Within HSE06 hybrid DFT, SrTaSbO6 in P-31c is found to have an electronic permittivity of 3.40, a refractive index of 1.85, a birefringence of 0.239, a reflectance below the gap of 0.088 and an electronic polarisability of 13.9 Å³ per formula unit.
Within r2SCAN and r2SCAN+rVV10, CsErS2 in P63/mmc is found to have an electronic permittivity of 4.68, an ionic permittivity of 6.51, a refractive index of 2.16, a birefringence of 0.112, a reflectance below the gap of 0.135 and an electronic polarisability of 14.7 Å³ per formula unit.
Within r2SCAN and r2SCAN+rVV10, MoO(P2O7) in C2/m is found to have an electronic permittivity of 3.80, an ionic permittivity of 7.88, a refractive index of 1.95, a birefringence of 0.331, a reflectance below the gap of 0.104 and an electronic polarisability of 15.2 Å³ per formula unit.
CuInW2O8 in C2/c was studied in HSE06 hybrid DFT, where its electronic permittivity equals 5.71, its refractive index equals 2.39, its birefringence equals 0.275, its reflectance below the gap equals 0.168 and its electronic polarisability equals 20.2 Å³ per formula unit.